Computed values

| formula | symmetry | theory | remark | result |
|---|---|---|---|---|
| K2CuAuCl6 | I4/mmm | r2SCAN meta-GGA | - | volume of the unit cell 514.5 Å³; number of formula units Z 2 |
| HfFe | Cmcm | r2SCAN meta-GGA | - | volume of the unit cell 134.6 Å³; number of atoms in the cell 8 |
| C4 V2 W1 Zr1 | C2/m, monoclinic | r2SCAN meta-GGA | - | unit-cell volume 164.5 Å³; number of atoms in the cell 16 |
| Np5 P6 Y1 | C2/m, monoclinic | r2SCAN meta-GGA | - | volume of the unit cell (24 atoms) 571.9 Å³ |
| Cd1 Cu2 Ge1 S2 Se2 | Fmm2, orthorhombic | PET-OMAD-S (machine-learned potential) | - | unit cell volume 668.6 Å³; number of formula units Z 4 |
| In1 Na1 O1 | P4/mmm, tetragonal | DFT-LDA | - | conventional cell volume 47.47 Å³; number of atoms in the cell 3; volume per atom 15.82 Å³ |
| Al2 C1 F2 | P-3m1, trigonal | r2SCAN+D4 | - | cell volume (Z = 1) 65.00 Å³; volume per atom 13.00 Å³ |
| C4H4As8 | P2_1/c, monoclinic | r2SCAN+D3(BJ)-ATM | - | unit cell volume (Z = 2) 578.4 Å³ |
| C1 Ge1 Pb1 Sn1 | R3m, rhombohedral | rev-vdW-DF2 | - | volume of the conventional unit cell (hexagonal axes, 12 atoms) 290.8 Å³ |
| Co3 Ni2 Pd1 | P3m1, trigonal | DFT (PBEsol) | - | unit cell volume (6 atoms) 67.42 Å³; volume per atom 11.24 Å³ |
| tugarinovite (MoO2) | - | optB88-vdW | - | unit cell volume 133.7 Å³; number of atoms in the cell 12 |
| Co2 Fe3 Ni2 Ru1 | Fmm2, orthorhombic | PET-OMat-S (machine-learned potential) | - | unit-cell volume (32 atoms) 364.8 Å³; volume per atom 11.40 Å³ |
| In2V2O7 | C2/m | r2SCAN+U | - | cell volume V (Z = 2) 293.5 Å³ |
| La1 Rh2 Si2 | I4/mmm, tetragonal | r2SCAN meta-GGA | - | conventional cell volume 176.1 Å³; number of formula units Z 2; volume per atom 17.61 Å³ |
| Al1 Co1 Ge1 | P4/nmm, tetragonal | PET-OMat-S (machine-learned potential) | - | unit cell volume 85.94 Å³; number of atoms in the cell 6; volume per atom 14.32 Å³ |
| As1 Cr1 F6 | R-3, rhombohedral | r2SCAN+rVV10 | - | unit cell volume (hexagonal axes, 24 atoms) 297.7 Å³ |
| Ti3NbAl2 | I4/mmm | r2SCAN meta-GGA | - | cell volume 396.5 Å³; number of formula units Z 4 |
| Ru4Co | R-3m | r2SCAN meta-GGA | doubtful | volume of the conventional unit cell (hexagonal axes, 15 atoms) 197.7 Å³; volume per atom 13.18 Å³ |
| Ba2 Cu1 O4 Zn1 | P4/mmm, tetragonal | r2SCAN meta-GGA | - | conventional cell volume 139.8 Å³; number of atoms in the cell 8 |
| rock-salt LaSb | Fm-3m | DFT (PBEsol) | - | unit-cell volume (8 atoms) 268.7 Å³ |
| Bi2 Se4 Sr1 | R-3m, rhombohedral | HSE06+D3 | - | cell volume V (hexagonal axes) 585.9 Å³; number of atoms in the cell 21 |
| chalcopyrite MnGeAs2 | - | r2SCAN meta-GGA | - | unit cell volume 375.2 Å³; number of atoms in the cell 16 |
| Fe2 Pb1 Sn2 V1 | Cmmm, orthorhombic | PET-OMat-S (machine-learned potential) | - | unit cell volume 229.2 Å³; number of atoms in the cell 12 |
| AlMnNi2C | P4/mmm | HSE06 hybrid DFT | - | unit-cell volume (5 atoms) 56.06 Å³ |